{"formula": "V2RuPd", "sg": "P4/nmm", "xc": "r2SCAN, from the elastic constants", "longitudinal sound velocity vl (polycrystalline average) [km s⁻¹]": 5.79, "polycrystalline shear wave velocity vs [km s⁻¹]": 2.93, "elastic Debye temperature [K]": 404}